Computed values

Crystal; Symmetry; Case; Theory; Remark; Result; measured
amorphous SiN₀.₂₃₅ (mass density 2.513 g cm⁻³); -; -; r2SCAN+rVV10; a learned potential made the glass; "vibrational entropy at 300 K 2.09 k_B per atom; ZPE 73.4 meV per atom"; -
GdNiSb₂; P4/nmm, No. 129; -; PBEsol+DMFT; -; γ 6.940 mJ/(mol K²); -
SrRh₄Ge₆; I4̄2m, No. 121; -; DFT (r2SCAN); -; "ΔE_hull 35 meV per atom; crystal binding energy relative to isolated atoms 4.81 eV/atom; DOS at the Fermi level 0.20 per eV per atom; bare linear specific-heat coefficient γb 5.2 mJ/(mol K²); crystal density 7.89 g/cm3"; -
Cu₅AlO₄; P3̄m1, No. 164; -; PET-MAD, harmonic, on a structure that the potential relaxed and DFT didn't; -; "upper edge divided by lower edge of the lowest-frequency gap in the phonon spectrum computed with a machine-learning force field (1 without a gap) 1.11; MLIP zero-point energy E_ZPE 59.5 meV per atom; S_vib (298 K, MLIP) 250 J/(mol K)"; -
monoclinic strontium cobalt tungstate (Sr2CoWO6); -; -; r2SCAN+U; -; "Cv(50 K) 40 J/(mol K); Cv(100 K) 98 J/(mol K); Cv(200 K) 166 J/(mol K); Cv(298 K) 200 J/(mol K); Cv(600 K) 234 J/(mol K); Cv(1000 K) 244 J/(mol K)"; -
PtSiSb; P2₁/c, No. 14; -; DFT (r2SCAN); -; "Cv(50 K) 18.9 J/(mol K); Cv(100 K) 42.0 J/(mol K); Cv(200 K) 61.8 J/(mol K); Cv(298 K) 68.1 J/(mol K); Cv(600 K) 73.2 J/(mol K); Cv(1000 K) 74.1 J/(mol K)"; -
Ta₅Ni₄P₄; I4/m, No. 87; -; DFT (r2SCAN); -; "Cv(50 K) 60 J/(mol K); Cv(100 K) 160 J/(mol K); Cv(200 K) 255 J/(mol K); Cv(298 K) 287 J/(mol K); Cv(600 K) 315 J/(mol K); Cv(1000 K) 321 J/(mol K)"; -
amorphous C:H (28 at.% H, mass density 2.498 g cm⁻³); -; -; r2SCAN+rVV10; "a learned potential made the glass; the glass is under strong stress"; "vibrational entropy at 300 K 0.464 k_B per atom; ZPE 215 meV per atom"; -
Ag (metallic silver); P3̄c1, No. 165; -; a learned potential, harmonic, at constant volume, on a structure that the potential relaxed and DFT didn't; -; MLIP harmonic CV(298 K) 24.3 J/(mol K); Ag (fcc, Fm-3m): heat capacity = 25.351 J/(mol K) (298 K)
La₆FeAs₂; P6̄2m, No. 189; -; r2SCAN+rVV10; -; "ΔE_hull 93 meV per atom; crystal binding energy relative to isolated atoms 4.77 eV/atom; DOS at the Fermi level 0.95 per eV per atom; bare linear specific-heat coefficient γb 20.07 mJ/(mol K²); crystal density 6.92 g/cm3"; -
ThCr2Si2-type TbFe2Ge2; I4/mmm; -; PBEsol+DMFT; -; γ 18.660 mJ/(mol K²); -
RbOH (rubidium hydroxide); Cmc2₁, No. 36; -; DFT (r2SCAN); -; "Cv(50 K) 21.9 J/(mol K); Cv(100 K) 37.2 J/(mol K); Cv(200 K) 47.4 J/(mol K); Cv(298 K) 53.1 J/(mol K); Cv(600 K) 61.5 J/(mol K); Cv(1000 K) 65.7 J/(mol K)"; -
SrCrF₄; I4/mcm, No. 140; -; r2SCAN+U; -; "Cv(50 K) 28.8 J/(mol K); Cv(100 K) 70.2 J/(mol K); Cv(200 K) 114.0 J/(mol K); Cv(298 K) 130.8 J/(mol K); Cv(600 K) 144.6 J/(mol K); Cv(1000 K) 147.6 J/(mol K)"; -
La₃FeAg; C2/m, No. 12; -; DFT (r2SCAN); -; "ΔE_hull 93 meV per atom; crystal binding energy relative to isolated atoms 3.88 eV/atom; DOS at the Fermi level 0.86 per eV per atom; bare linear specific-heat coefficient γb 10.10 mJ/(mol K²); crystal density 6.54 g/cm3"; -
LaAl₂Si₂; P3̄m1, No. 164; -; a learned potential, quasi-harmonic to first order, at constant pressure, on a structure that the potential relaxed and DFT didn't; -; heat capacity at constant pressure at 300 K by a learned potential 112.0 J/(mol K); -
amorphous Ti-doped SiO₂ (12 cation % Ti); -; -; r2SCAN+rVV10; "a learned potential made the glass; the cells have voids"; "vibrational entropy at 300 K 1.73 k_B per atom; ZPE 102 meV per atom"; -
Ti₃AgZn₄; Pmmm, No. 47; -; DFT (r2SCAN); -; "ΔE_hull 102 meV per atom; crystal binding energy relative to isolated atoms 2.99 eV/atom; DOS at the Fermi level 0.57 per eV per atom; bare linear specific-heat coefficient γb 10.80 mJ/(mol K²); crystal density 6.88 g/cm3"; -
ordered Rb₁.₅K₀.₅S; P4̄m2, No. 115; -; r2SCAN+rVV10; -; "Cv(50 K) 38.7 J/(mol K); Cv(100 K) 60.6 J/(mol K); Cv(200 K) 70.8 J/(mol K); Cv(298 K) 72.9 J/(mol K); Cv(600 K) 74.4 J/(mol K); Cv(1000 K) 74.7 J/(mol K)"; -
SrZn₂As₂; P3̄m1, No. 164; -; DFT (r2SCAN); -; "lattice vibrational entropy at 50 K 21.5 J/(mol K); lattice vibrational entropy at 100 K 69.0 J/(mol K); lattice vibrational entropy at 200 K 141.0 J/(mol K); lattice vibrational entropy at 298 K 187.5 J/(mol K); lattice vibrational entropy at 600 K 273.0 J/(mol K); lattice vibrational entropy at 1000 K 336.0 J/(mol K)"; -
HfVN₂; Pmmn, No. 59; -; PBEsol+DMFT; not the ground state; γ 17.164 mJ/(mol K²); -
TiW₂CrN₄; P3m1, No. 156; P3m1 ordering, 9% unlike pairs; PBEsol+DMFT; -; γ 17.688 mJ/(mol K²); -
Ni₃CuGe₂; Imma, No. 74; -; DFT (r2SCAN); -; "ΔE_hull 111 meV per atom; crystal binding energy relative to isolated atoms 4.38 eV/atom; DOS at the Fermi level 0.45 per eV per atom; bare linear specific-heat coefficient γb 6.36 mJ/(mol K²); crystal density 8.97 g/cm3"; -
InWO₃; P1̄, No. 2; -; PET-MAD, harmonic, on a structure that the potential relaxed and DFT didn't; -; "upper edge divided by lower edge of the lowest-frequency gap in the phonon spectrum computed with a machine-learning force field (1 without a gap) 1.1; MLIP zero-point energy E_ZPE 61.7 meV per atom; S_vib (298 K, MLIP) 108.0 J/(mol K)"; -
NiAuBi3; C2/m; -; DFT (r2SCAN); -; "ΔE_hull 30 meV per atom; crystal binding energy relative to isolated atoms 2.96 eV/atom; DOS at the Fermi level 0.39 per eV per atom; bare linear specific-heat coefficient γb 4.55 mJ/(mol K²); crystal density 11.99 g/cm3; heat of formation with spin-orbit effects included 0.083 eV/atom"; -